MgZrF6 (R-3) | TM (remark: doubtful: it relaxed to a cell whose proportions differ from the given one's by over 8%) | unit cell volume (hexagonal axes, Z = 3): 317.7 Å³
rhombohedral RhCaRbH<sub>6</sub> (R3m) | r²SCAN | unit cell volume (hexagonal axes): 398.0 Å³ | number of atoms in the cell: 27
orthorhombic Mo<sub>2</sub>NbTaP<sub>4</sub> (Pmm2) | r²SCAN | unit cell volume (8 atoms): 121.1 Å³
NaMgPdH6 (F-43m) | r²SCAN | volume of the conventional unit cell: 311.4 Å³ | number of atoms in the cell: 36 | volume per atom: 8.650 Å³
tetragonal CuK<sub>2</sub>RbSe<sub>2</sub> (I4/mmm) | PBEsol+D3 | cell volume (12 atoms): 429.2 Å³
trigonal RhBaO<sub>6</sub>Br (P312) | PBEsol (remark: doubtful: two programs disagree under PBEsol) | conventional cell volume (Z = 1): 132.5 Å³
hexagonal AlCaAsO (P6<sub>3</sub>mc) | SevenNet-l3i5 (machine-learned potential) | unit cell volume: 152.2 Å³ | number of atoms in the cell: 8
orthorhombic Ga<sub>2</sub>PSb (Pmn2<sub>1</sub>) | MACE-MPA-0+D3(BJ) (machine-learned potential) | unit cell volume: 194.1 Å³ | number of formula units Z: 2 | volume per atom: 24.26 Å³
rhombohedral Cu<sub>4</sub>Ni (R-3m) | PET-OMat-S (machine-learned potential) | volume of the unit cell (hexagonal axes, Z = 3): 172.9 Å³
rhombohedral Zn<sub>9</sub>Hf<sub>2</sub>La (R-3m) | r²SCAN | unit cell volume (hexagonal axes, Z = 3): 605.9 Å³
rhombohedral Al<sub>2</sub>GaInO<sub>6</sub> (R3) | MACE-MPA-0+D3(BJ) (machine-learned potential) | unit-cell volume (hexagonal axes): 296.0 Å³ | number of atoms in the cell: 30
monoclinic AgCuSe<sub>2</sub>O<sub>6</sub> (P2<sub>1</sub>/m) | r²SCAN | conventional cell volume: 253.8 Å³ | number of atoms in the cell: 20
Rb2MnF4 (I4/mmm) | HSE06 | unit-cell volume (14 atoms): 252.9 Å³
trigonal SrSbPO<sub>6</sub> (P312) | SevenNet-0 (machine-learned potential) | unit cell volume (9 atoms): 117.7 Å³
monoclinic YHOS (P2<sub>1</sub>/m) | SevenNet-l3i5 (machine-learned potential) | cell volume: 126.9 Å³ | number of atoms in the cell: 8
trigonal ScLaGeN<sub>2</sub>O<sub>2</sub> (P3m1) | HSE06 | unit-cell volume: 110.3 Å³ | number of atoms in the cell: 7 | volume per atom: 15.76 Å³
ZrHfO<sub>4</sub> (C2/m) | PBEsol | conventional cell volume: 337.4 Å³ | number of atoms in the cell: 24
Ni2Se3 (Pmmn) | r2SCAN+rVV10 | unit cell volume (Z = 2): 206.4 Å³
orthorhombic SnBa<sub>2</sub>STe<sub>2</sub>Se (Immm) | PBEsol | unit-cell volume: 456.6 Å³ | number of formula units Z: 2
cubic NiRuSi (F-43m) | r²SCAN | unit cell volume: 164.5 Å³ | number of atoms in the cell: 12
Hg2BiI (I-42d) | r2SCAN+rVV10 | volume of the unit cell (16 atoms): 640.2 Å³ | volume per atom: 40.01 Å³
orthorhombic TiHf<sub>3</sub>Ba<sub>4</sub>O<sub>12</sub> (Amm2) | r²SCAN | unit cell volume: 565.4 Å³ | number of atoms in the cell: 40
monoclinic Y<sub>2</sub>GeSiO<sub>7</sub> (Cm) | PBE | conventional cell volume: 305.8 Å³ | number of formula units Z: 2
hexagonal Pb<sub>2</sub>MnZr<sub>6</sub> (P-62m) | PBEsol | cell volume V: 192.2 Å³ | number of formula units Z: 1